DFT results

## Ba4ZrRu3O12 [R-3m], neutral Ba vacancy, site 6c at 0 0 0.13, Ba-rich
r2SCAN results
defect formation energy: 6.2 eV